Simulation summary

antifluorite dilithium oxide was studied in r²SCAN, where its Froehlich coupling parameter of the electron polaron equals 1.98, its polaron binding energy for electrons equals 185 meV, its electron polaron effective mass equals 0.77 m₀, its hole–LO-phonon Fröhlich coupling αh equals 4.24, its binding energy E_pol of a hole polaron equals 410 meV and its hole effective mass including the polaron correction equals 8.1 m₀.
Within r²SCAN, Cu₂ZnSiTe₂Se₂ (space group C2) is found to have a Froehlich coupling parameter of the electron polaron of 0.140, a polaron binding energy for electrons of 3.8 meV, an electron polaron effective mass of 0.12 m₀, a hole–LO-phonon Fröhlich coupling αh of 0.308, a binding energy E_pol of a hole polaron of 8.4 meV and a hole effective mass including the polaron correction of 0.60 m₀.
Within r²SCAN, strontium aluminosilicate (space group C2/c) is found to have a Froehlich coupling parameter of the electron polaron of 3.24, a polaron binding energy for electrons of 170 meV, an electron polaron effective mass of 0.94 m₀ and a mean polar LO phonon energy of 50 meV.
ZnInAlTeSe₃ (space group P1) was studied in r²SCAN+rVV10 and r²SCAN, where its Froehlich coupling parameter of the electron polaron equals 0.424, its polaron binding energy for electrons equals 12 meV, its electron polaron effective mass equals 0.19 m₀, its hole–LO-phonon Fröhlich coupling αh equals 0.754, its binding energy E_pol of a hole polaron equals 21 meV and its mean polar LO phonon energy equals 28 meV.
scheelite-type sodium technetate(VII) was studied in r²SCAN, where its Froehlich coupling parameter of the electron polaron equals 6.47, its hole–LO-phonon Fröhlich coupling αh equals 7.61 and its mean polar LO phonon energy equals 38 meV.
Within r²SCAN, MgBeSi₂P₄ (space group I-4) is found to have a Froehlich coupling parameter of the electron polaron of 0.208, a polaron binding energy for electrons of 13 meV, an electron polaron effective mass of 0.40 m₀, a hole–LO-phonon Fröhlich coupling αh of 0.295, a binding energy E_pol of a hole polaron of 18 meV and a hole effective mass including the polaron correction of 0.75 m₀.
Within r²SCAN, La3CuGeS7 (space group P63) is found to have a Froehlich coupling parameter of the electron polaron of 1.68, a polaron binding energy for electrons of 53 meV, an electron polaron effective mass of 1.2 m₀, a hole–LO-phonon Fröhlich coupling αh of 2.31, a binding energy E_pol of a hole polaron of 72 meV and a mean polar LO phonon energy of 31 meV.
AgCuGa₂Te₂Se₂ (space group C2) was studied in r²SCAN+rVV10 and r²SCAN, where its Froehlich coupling parameter of the electron polaron equals 0.124, its polaron binding energy for electrons equals 3.2 meV, its electron polaron effective mass equals 0.080 m₀, its hole–LO-phonon Fröhlich coupling αh equals 0.312, its binding energy E_pol of a hole polaron equals 8.2 meV and its mean polar LO phonon energy equals 26 meV.
Rb₂TeSe₄ (space group C2/m) was studied in r²SCAN+rVV10 and r²SCAN, where its Froehlich coupling parameter of the electron polaron equals 1.80, its polaron binding energy for electrons equals 32 meV, its electron polaron effective mass equals 0.90 m₀ and its mean polar LO phonon energy equals 17 meV.
sodium iodate (space group Pnma) was studied in r²SCAN, where its Froehlich coupling parameter of the electron polaron equals 5.28, its polaron binding energy for electrons equals 190 meV, its hole–LO-phonon Fröhlich coupling αh equals 6.74 and its mean polar LO phonon energy equals 33 meV.
Within r²SCAN, CuInAl₄S₈ (space group R3m) is found to have a Froehlich coupling parameter of the electron polaron of 0.807, a polaron binding energy for electrons of 41 meV, an electron polaron effective mass of 0.55 m₀ and a mean polar LO phonon energy of 50 meV.
Within r²SCAN, Ca₃In₂P₄ (space group Pnnm) is found to have a Froehlich coupling parameter of the electron polaron of 0.967, a polaron binding energy for electrons of 30 meV, an electron polaron effective mass of 0.48 m₀, a hole–LO-phonon Fröhlich coupling αh of 0.730, a binding energy E_pol of a hole polaron of 24 meV and a hole effective mass including the polaron correction of 0.36 m₀.
CaSnGeO₅ (space group C2/c) was studied in r²SCAN, where its Froehlich coupling parameter of the electron polaron equals 2.12, its polaron binding energy for electrons equals 118 meV, its electron polaron effective mass equals 0.54 m₀ and its mean polar LO phonon energy equals 54 meV.
Within r²SCAN, calcite-type ScBO3 (space group R-3c) is found to have a Froehlich coupling parameter of the electron polaron of 3.34, a polaron binding energy for electrons of 288 meV, an electron polaron effective mass of 3.3 m₀, a hole–LO-phonon Fröhlich coupling αh of 4.74, a binding energy E_pol of a hole polaron of 418 meV and a mean polar LO phonon energy of 82 meV.
PdGeS3 (space group C2/m) was studied in r²SCAN+rVV10 and r²SCAN, where its Froehlich coupling parameter of the electron polaron equals 0.231, its polaron binding energy for electrons equals 9.3 meV, its electron polaron effective mass equals 0.51 m₀, its hole–LO-phonon Fröhlich coupling αh equals 0.313, its binding energy E_pol of a hole polaron equals 13 meV and its hole effective mass including the polaron correction equals 1.0 m₀.
Within r²SCAN+rVV10 and r²SCAN, YTeO₃(NO₃) (space group Cmce) is found to have a Froehlich coupling parameter of the electron polaron of 7.79, a hole–LO-phonon Fröhlich coupling αh of 5.54 and a mean polar LO phonon energy of 57 meV.
Within r²SCAN, Be2Sn2As3P (space group C2) is found to have a Froehlich coupling parameter of the electron polaron of 0.167, a polaron binding energy for electrons of 5.5 meV, an electron polaron effective mass of 0.32 m₀, a hole–LO-phonon Fröhlich coupling αh of 0.162, a binding energy E_pol of a hole polaron of 5.4 meV and a hole effective mass including the polaron correction of 0.31 m₀.
Within r²SCAN, BaY₄Si₅O₁₇ (space group P2₁/m) is found to have a Froehlich coupling parameter of the electron polaron of 2.58, a polaron binding energy for electrons of 159 meV, an electron polaron effective mass of 0.84 m₀ and a mean polar LO phonon energy of 59 meV.
Within r²SCAN, titanium iodate (space group P-1) is found to have a Froehlich coupling parameter of the electron polaron of 2.82, a polaron binding energy for electrons of 168 meV, an electron polaron effective mass of 1.6 m₀, a hole–LO-phonon Fröhlich coupling αh of 4.54, a binding energy E_pol of a hole polaron of 277 meV and a hole effective mass including the polaron correction of 8.1 m₀.
Within r²SCAN, TiSn₂O₆ (space group P4₂/mnm) is found to have a Froehlich coupling parameter of the electron polaron of 2.27, a polaron binding energy for electrons of 190 meV, an electron polaron effective mass of 1.7 m₀, a hole–LO-phonon Fröhlich coupling αh of 2.67, a binding energy E_pol of a hole polaron of 226 meV and a hole effective mass including the polaron correction of 2.8 m₀.
Be2Si2As3P (space group C2) was studied in r²SCAN, where its Froehlich coupling parameter of the electron polaron equals 0.113, its polaron binding energy for electrons equals 6.5 meV, its electron polaron effective mass equals 0.41 m₀, its hole–LO-phonon Fröhlich coupling αh equals 0.117, its binding energy E_pol of a hole polaron equals 6.6 meV and its mean polar LO phonon energy equals 57 meV.
Within r²SCAN+rVV10 and r²SCAN, 3R-molybdenum(IV) telluride (space group R3m) is found to have a Froehlich coupling parameter of the electron polaron of 0.065, a polaron binding energy for electrons of 2.0 meV, an electron polaron effective mass of 0.56 m₀, a hole–LO-phonon Fröhlich coupling αh of 0.101, a binding energy E_pol of a hole polaron of 3.1 meV and a hole effective mass including the polaron correction of 1.4 m₀.
rutile germanium(IV) oxide (space group P4₂/mnm) was studied in r²SCAN, where its Froehlich coupling parameter of the electron polaron equals 1.13, its polaron binding energy for electrons equals 99 meV, its electron polaron effective mass equals 0.33 m₀, its hole–LO-phonon Fröhlich coupling αh equals 2.52, its binding energy E_pol of a hole polaron equals 227 meV and its hole effective mass including the polaron correction equals 2.3 m₀.
Within r²SCAN, K2Na(NH2)3 (space group P42/m) is found to have a Froehlich coupling parameter of the electron polaron of 4.04, a polaron binding energy for electrons of 154 meV, an electron polaron effective mass of 1.2 m₀, a hole–LO-phonon Fröhlich coupling αh of 18.8 and a mean polar LO phonon energy of 36 meV.